First-principles data

Sr$_2$ScGaS$_5$ [Cmc2$_1$, no. 36], fluorine atom occupying a sulfur lattice site ($\mathrm{F_{S}}$), site 4a at 0 0.35 0.68 | r²SCAN with HSE06 band edges (remark: further charges may be stable) | ZPL energy for hole capture by the 0 charge state: 2.64 eV
Pd$_7$SnBi$_2$P$_2$ [I4/mmm, no. 139] | r²SCAN | ρλ product along the least favorable axis: 70.7 ×10⁻¹⁶ Ω m²
InGaS$_3$ [Cmc2$_1$, no. 36] | r²SCAN+rVV10 | number of electrons in occupied 3p states per S atom: 4.6 | occupied S 3p band center relative to the valence band maximum: -2.09 eV
Er$_2$S$_3$ [Pnma, no. 62] | r²SCAN | bulk modulus B$_0$: 88 GPa